First-principles data

Crystal; Symmetry; Method; Remark; E_mix (ref. LiSrCuF6 and LiSrCuCl6, both P312) [meV atom⁻¹]
triclinic LiSrCuCl3F3; P1, No. 1; TM; "not the ground state; doubtful: it includes the strain energy of another functional's geometry"; -11.55